When C3 Ge2 Pb7 (Cm, monoclinic) is calculated with DFT (r2SCAN), the volumetric mass density is 9.161 g/cm³, the mean nearest-neighbour (NN) spacing is 2.370 Å, the a-axis lattice constant is 20.50 Å, the b is 3.483 Å, the lattice parameter c is 9.137 Å and the interaxial angle β in the conventional cell is 114.9 deg.
We ran r2SCAN+rVV10 on Ge33Si8Se29S30 glass (remark: a learned potential made the glass) and found that its specific mass is 3.67 g/cm³.
We ran r2SCAN+rVV10 on Zr3Se7 (C2/m) and found that its volumetric mass density is 5.26 g/cm³ and its E_coh is 5.11 eV atom⁻¹.
We ran hybrid DFT (HSE06) on C3 N12 Y8 (P2_1/m, monoclinic) and found that its volumetric mass density is 4.47 g/cm³ and its formation energy ΔE_cp relative to the most competing phases is 48 meV per atom.
When Nb1 Se4 W1 (Cm, monoclinic) is calculated with r2SCAN+rVV10, the volumetric mass density is 7.706 g/cm³, the mean nearest-neighbour (NN) spacing is 2.563 Å, the a-axis lattice constant is 13.49 Å, the b is 3.350 Å, the lattice parameter c is 6.118 Å and the interaxial angle β in the conventional cell is 112.5 deg.
When Au3 Co4 O12 Y1 (Im-3, cubic) is calculated with r2SCAN+U, the volumetric mass density is 9.39 g/cm³ and the formation energy with SOC is -1.212 eV atom⁻¹.
We ran DFT (r2SCAN) on Lu3O4 (C2/c) and found that its volumetric mass density is 9.42 g/cm³, its formation energy ΔE_cp relative to the most competing phases is 52 meV per atom and its E_coh is 7.10 eV atom⁻¹.
We ran r2SCAN+rVV10 on ordered Sn0.5Si0.5O2 (P2_1, monoclinic) and found that its volumetric mass density is 5.02 g/cm³ and its E_coh is 5.67 eV atom⁻¹.